Computed values

| formula | symmetry | system | functional | remark | result |
|---|---|---|---|---|---|
| Au₂SnS₂Se | Cmc2₁ | - | WC | doubtful: it includes the strain energy of another functional's geometry | formation energy from the elements -0.12 eV atom⁻¹ |
| La₂Co₃Si₅ | Ibam | - | DFT-r2SCAN | - | La 5d orbital occupancy per atom 2.5; occupied La 5d band centre relative to EF -2.93 eV; La 4f orbital occupancy per atom 0.2; occupied La 4f band centre relative to EF -1.85 eV; Co 3d orbital occupancy per atom 8.0; occupied Co 3d band centre relative to EF -1.66 eV |
| Fe3Pt2Pd | Imma | spins alternating (110) planes | DFT-PBEsol | - | magnetic moment per atom 0.00 μB/atom |
| NiSnTe | Pca2₁ | - | DFT-r2SCAN | - | Ni 3d orbital occupancy per atom 8.9; occupied Ni 3d band centre relative to EF -1.98 eV; Sn 5s orbital occupancy per atom 1.6; occupied Sn 5s band centre relative to EF -6.92 eV; Sn 5p orbital occupancy per atom 2.5; occupied Sn 5p band centre relative to EF -3.10 eV |